First-principles data

Ir6SiGe (No. 121) was studied in r²SCAN, where its unit cell volume equals 223.9 Å³ and its number of formula units Z equals 2.

Y2Pd5Cu5 (No. 47) was studied in r²SCAN, where its unit cell volume equals 192.6 Å³, its number of formula units Z equals 1 and its volume per atom equals 16.05 Å³.

Sc5CuS8 (No. 216) was studied in r²SCAN, where its unit cell volume equals 1186 Å³ and its number of formula units Z equals 4.

Within GGA-PBE, La2FeAlO6 (P4/mmm) is found to have a unit cell volume of 113.2 Å³, a number of atoms in the cell of 10 and a volume per atom of 11.32 Å³.

Within GGA-PBEsol, RuAsTe (P21/c) is found to have a unit cell volume (12 atoms) of 233.5 Å³.

Gd2Fe2I (No. 194) was studied in GGA-PBEsol, where its unit cell volume (Z = 2) equals 224.3 Å³.

Within HSE, Sr2Ca2Sn3PbTe8 (No. 12) is found to have a unit cell volume of 1097 Å³ and a number of atoms in the cell of 32.

Sc6CS3 (P21/c) was studied in r²SCAN, where its unit cell volume (20 atoms) equals 354.8 Å³ and its volume per atom equals 17.74 Å³.

Y3Sb2Te (No. 164) was studied in SevenNet-0 (machine-learned potential), where its unit cell volume (Z = 1) equals 179.9 Å³.

HgGa2Se4 (No. 111) was studied in PET-OMAD-S+D3(BJ) (machine-learned potential), where its unit cell volume (7 atoms) equals 169.8 Å³ and its volume per atom equals 24.26 Å³.

Within r²SCAN, AgTi3Se6 (No. 148) is found to have a unit cell volume (hexagonal axes, Z = 3) of 669.6 Å³.

Within GGA-PBEsol, Mo2TaVC2 (No. 8) is found to have a unit cell volume of 147.2 Å³ and a number of atoms in the cell of 12.

Hg2Cd3S5 (No. 160) was studied in GGA-PBEsol, where its unit cell volume (hexagonal axes) equals 749.1 Å³ and its number of formula units Z equals 3.

SrPb (Cmcm) was studied in PET-MAD-S 1.6 (machine-learned potential), where its unit cell volume (Z = 4) equals 294.2 Å³.

GaAlAs2 (No. 160) was studied in GFN1-xTB (tight binding), where its unit cell volume (hexagonal axes) equals 547.8 Å³ and its number of formula units Z equals 6.

AcBr3 (No. 167) was studied in r²SCAN, where its unit cell volume (hexagonal axes) equals 984.7 Å³, its number of formula units Z equals 6 and its volume per atom equals 41.03 Å³.

Ge2SSe (No. 11) was studied in LDA, where its unit cell volume equals 163.1 Å³ and its number of formula units Z equals 2.

Within HSE, PbO (No. 198) is found to have a unit cell volume (8 atoms) of 161.7 Å³.

HfZrRh (No. 129) was studied in r²SCAN, where its unit cell volume equals 113.5 Å³ and its number of formula units Z equals 2.

CsGaSb4Si2Se12 (Cc) was studied in r²SCAN+rVV10, where its unit cell volume equals 2348 Å³ and its number of atoms in the cell equals 80.

Sc8RuBi2 (No. 71) was studied in r²SCAN, where its unit cell volume equals 502.7 Å³, its number of atoms in the cell equals 22 and its volume per atom equals 22.85 Å³.

Within HSE, Au3In3S3TeSe2 (No. 8) (remark: doubtful: this method may have relaxed the cell to another structure than the given one) is found to have a unit cell volume (Z = 2) of 703.2 Å³.

Within MACE-MPA-0 (machine-learned potential), La2CdS4 (No. 227) is found to have a unit cell volume (56 atoms) of 1639 Å³ and a volume per atom of 29.26 Å³.

Ga3AlP2As2 (No. 6) was studied in optB88-vdW, where its unit cell volume equals 178.5 Å³, its number of formula units Z equals 1 and its volume per atom equals 22.31 Å³.